Calculated properties

compound & space group & method & electronic DOS at the Fermi energy [per eV per atom] \\
\hline
V12IrPt3 & Pmmm & r²SCAN & 1.06 \\